crystal  space group  system  functional  remark  result
MnVP2O7  C2  -  HSE06 hybrid DFT  -  sizes of the largest moments within atomic spheres (Mn) 4.28 μB; sizes of the largest moments within atomic spheres (V) 2.28 μB
Mg2Ir5AlB2  P4/mbm  -  r2SCAN meta-GGA  -  density 13.66 g/cm³; energy above competing phases -55 meV/atom; cohesive energy 6.17 eV/atom; states at Fermi level 0.25 per eV per atom
HfWS2Te2  P3m1  -  r2SCAN+rVV10  -  lowest optical phonon at the zone centre (negative if imaginary) 16.73 cm⁻¹
MgZn2SeTe2  P3m1  uniaxially strained by +1.2% along [0001]  revTPSS  -  calculated smallest direct gap 0.733 eV
Hg4BeSe5  I-4  -  r2SCAN+rVV10  -  states at Fermi level with spin-orbit coupling 0.008 per eV per atom
beta-Si3N4  P63/m  C on N's site next to C on Si's site  r2SCAN meta-GGA  -  binding energy (positive if they attract) (C_N(+1) + C_Si(+1) → C_N–C_Si(+2)) 0.66 eV; binding energy (positive if they attract) (C_N(+1) + C_Si(0) → C_N–C_Si(+1)) 0.95 eV; binding energy (positive if they attract) (C_N(0) + C_Si(0) → C_N–C_Si(0)) 1.14 eV; binding energy (positive if they attract) (C_N(-1) + C_Si(0) → C_N–C_Si(-1)) 1.06 eV; binding energy (positive if they attract) (C_N(-1) + C_Si(-2) → C_N–C_Si(-3)) 0.12 eV
G-phase Ti6Ni7Al16  -  -  r2SCAN meta-GGA  -  wavelength (dip in reflectance) 400 nm; reflectance (dip in reflectance) 42 %
AlTiPt6  P4/mmm  -  SevenNet-0 (machine-learned potential)  without LO-TO splitting  highest zone-center phonon frequency 204 cm⁻¹
Sc5AuAg4  P4/mmm  -  PET-OMat-S (machine-learned potential)  -  shear modulus (Hill average) 23.42 GPa; Young's modulus (Hill average) 64.05 GPa; elastic constant C11 93.74 GPa; elastic constant C12 74.58 GPa; elastic constant C13 74.10 GPa; elastic constant C33 93.19 GPa
AgZn2Cl5  Cmcm  -  r2SCAN+rVV10  -  field gradient Vzz (Ag) 9.47 ×10²¹ V/m²; field gradient's asymmetry (Ag) 0.93; field gradient Vzz (Zn) 5.22 ×10²¹ V/m²; field gradient's asymmetry (Zn) 0.80; quadrupole coupling size (Zn) 15.4 MHz; highest NQR line (Zn) 4.21 MHz
Li2BaSnSe4  I-42m  -  r2SCAN meta-GGA  -  density 4.45 g/cm³; energy above competing phases -34 meV/atom; cohesive energy 3.68 eV/atom
SmOs2  P63/mmc  -  r2SCAN meta-GGA  -  elastic constant (C11) 283 GPa; elastic constant (C12) 220 GPa; elastic constant (C13) 165 GPa; elastic constant (C33) 283 GPa; elastic constant (C44) 46.9 GPa
Cr(SO4)F  C2/c  -  the RPA on the spins' coupling (on r2SCAN+U's orbitals)  -  lead of parallel spins by the RPA -5 meV per magnetic atom
Cd5Ga2Se8  I-4m2  -  HSE06 hybrid DFT  -  calculated least direct gap 1.78 eV; calculated band gap with spin-orbit coupling 1.65 eV; calculated least direct gap with spin-orbit coupling 1.65 eV
Ca2RhGa7  P-4m2  -  r2SCAN meta-GGA  -  states at the Fermi level per eV per atom of its element (Ca 3d) 0.27; states at the Fermi level per eV per atom of its element (Rh 4d) 0.77; states at the Fermi level per eV per atom of its element (Ga 4s) 0.047; states at the Fermi level per eV per atom of its element (Ga 4p) 0.26
Gd2Ni12As7  P-6  -  r2SCAN meta-GGA  -  states at the Fermi level 0.51 per eV per atom